Computed values

- FeIn₂SiSe₆ (P2₁2₁2, no. 18): r²SCAN+rVV10 total magnetic moment per formula unit 0.00 μB
- Hg₃ZrS₂Cl₆ (P2₁/c, no. 14): HSE06+D3 total magnetic moment per formula unit 0.00 μB